C₃H₁₀NI in P2₁/m by HSE06 → calculated energy band gap 5.78 eV
SnAl₂MgO₆ in P3̄m1 by LDA (remark: doubtful: the gap is so narrow that the bands may be crossed or inverted) → calculated energy band gap 0.14 eV